Computed values

Crystal; Symmetry; Functional; Cell volume per atom [Å³ per atom]
tetragonal V4Al5; I4/mmm, No. 139; DFT (r2SCAN); 14.2